Calculated properties

| crystal | space group | method | unit cell volume [Å³] | number of formula units Z |
|---|---|---|---|---|
| tetragonal SnNb$_7$ | I4/mmm, No. 139 | GGA-PBEsol | 286.6 | 2 |